First-principles data

* CdK₆Te₄ (P6₃mc), neutral missing potassium atom (v_K) (9-fold site), 44-atom cell: GGA-PBEsol (remark: doubtful) net spin moment of the cell 0.486 μB, largest spin moment on one atom 0.028 μB
* Ga₄In₃P₄As₃ (R3m), neutral missing gallium atom (v_Ga) (next to 1 As and 3 P), 42-atom cell: r²SCAN+D3(BJ) (remark: doubtful: the moment doesn't fit the electron count, so bands are partly filled on this k-mesh) net spin moment of the cell 2.111 μB, largest spin moment on one atom 0.310 μB